Simulation summary

MgZnO2 (Pmc2_1), V_Zn by r2SCAN with HSE06 band edges (remark: further charges may be stable) → double acceptor level (−1/−2) above Ev 2.33 eV, double acceptor level (−1/−2) below Ec 1.53 eV